Within DFT (r2SCAN), Hf4GaC3 [P6_3/mmc, #194] is found to have a plasma frequency of 3.43 eV, an rms electron group velocity at E_F of 6.54 ×10⁵ m/s, a ρ_0λ product of 27.6 ×10⁻¹⁶ Ω m², a minimum unscreened plasma frequency of 1.65 eV, an ω_p,max of 4.04 eV and a resistivity–mean free path product along the best axis of 20.1 ×10⁻¹⁶ Ω m².

Zr2Fe3Ru [P6_3/mmc, #194] was studied in DFT (r2SCAN), where its plasma frequency equals 2.76 eV, its rms electron group velocity at E_F equals 2.82 ×10⁵ m/s, its ρ_0λ product equals 19.6 ×10⁻¹⁶ Ω m², its minimum unscreened plasma frequency equals 2.33 eV, its ω_p,max equals 3.45 eV and its resistivity–mean free path product along the best axis equals 12.7 ×10⁻¹⁶ Ω m².

Within DFT (r2SCAN), LiTa3B8 [P6/mmm, #191] is found to have a plasma frequency of 5.80 eV, an rms electron group velocity at E_F of 7.65 ×10⁵ m/s, a ρ_0λ product of 11.7 ×10⁻¹⁶ Ω m², a minimum unscreened plasma frequency of 2.37 eV, an ω_p,max of 6.90 eV and a resistivity–mean free path product along the best axis of 8.35 ×10⁻¹⁶ Ω m².

Sr2Ir2O7 [Fd-3m, #227] was studied in DFT (r2SCAN), where its plasma frequency equals 2.20 eV, its rms electron group velocity at E_F equals 2.11 ×10⁵ m/s, its ρ_0λ product equals 23.3 ×10⁻¹⁶ Ω m² and its current spin polarization equals -41 %.

Within DFT (r2SCAN), Ca4PtAu3 [Pmm2, #25] is found to have a plasma frequency of 4.24 eV, an rms electron group velocity at E_F of 6.48 ×10⁵ m/s, a ρ_0λ product of 19.2 ×10⁻¹⁶ Ω m², a minimum unscreened plasma frequency of 3.49 eV, an ω_p,max of 5.25 eV and a resistivity–mean free path product along the best axis of 13.1 ×10⁻¹⁶ Ω m².

Y5Te4Se [I4/mmm] was studied in r2SCAN+rVV10, where its plasma frequency equals 3.78 eV, its rms electron group velocity at E_F equals 5.76 ×10⁵ m/s, its ρ_0λ product equals 21.9 ×10⁻¹⁶ Ω m², its minimum unscreened plasma frequency equals 1.18 eV, its ω_p,max equals 4.55 eV and its resistivity–mean free path product along the best axis equals 15.3 ×10⁻¹⁶ Ω m².

Within DFT (r2SCAN), terbium tetraboride [P4/mbm, #127] is found to have a plasma frequency of 3.29 eV, an rms electron group velocity at E_F of 6.67 ×10⁵ m/s, a ρ_0λ product of 32.0 ×10⁻¹⁶ Ω m², a minimum unscreened plasma frequency of 2.90 eV, an ω_p,max of 3.96 eV and a resistivity–mean free path product along the best axis of 22.1 ×10⁻¹⁶ Ω m².

Within DFT (r2SCAN), CaRhGaGe2 [I-4m2] is found to have a plasma frequency of 4.01 eV, an rms electron group velocity at E_F of 6.16 ×10⁵ m/s, a ρ_0λ product of 19.9 ×10⁻¹⁶ Ω m², a minimum unscreened plasma frequency of 3.23 eV, an ω_p,max of 4.35 eV and a resistivity–mean free path product along the best axis of 17.0 ×10⁻¹⁶ Ω m².

Within DFT (r2SCAN), MgNi2H3 [Cmce, #64] is found to have a plasma frequency of 4.02 eV, an rms electron group velocity at E_F of 5.07 ×10⁵ m/s, a ρ_0λ product of 16.2 ×10⁻¹⁶ Ω m², a minimum unscreened plasma frequency of 3.36 eV, an ω_p,max of 4.49 eV and a resistivity–mean free path product along the best axis of 13.5 ×10⁻¹⁶ Ω m².

Within DFT (r2SCAN), VCrGaC [P-3m1, #164] is found to have a plasma frequency of 1.90 eV, an rms electron group velocity at E_F of 1.76 ×10⁵ m/s, a ρ_0λ product of 26.5 ×10⁻¹⁶ Ω m², a minimum unscreened plasma frequency of 1.08 eV, an ω_p,max of 2.20 eV and a resistivity–mean free path product along the best axis of 20.0 ×10⁻¹⁶ Ω m².

Within DFT (r2SCAN), YSc2Mg [I4/mmm, #139] is found to have a plasma frequency of 2.28 eV, an rms electron group velocity at E_F of 2.58 ×10⁵ m/s, a ρ_0λ product of 27.4 ×10⁻¹⁶ Ω m², a minimum unscreened plasma frequency of 1.17 eV, an ω_p,max of 2.66 eV and a resistivity–mean free path product along the best axis of 21.1 ×10⁻¹⁶ Ω m².

La2IrPdCu [P4/nmm, #129] was studied in DFT (r2SCAN), where its plasma frequency equals 3.26 eV, its rms electron group velocity at E_F equals 5.25 ×10⁵ m/s, its ρ_0λ product equals 26.0 ×10⁻¹⁶ Ω m², its minimum unscreened plasma frequency equals 1.79 eV, its ω_p,max equals 3.79 eV and its resistivity–mean free path product along the best axis equals 19.7 ×10⁻¹⁶ Ω m².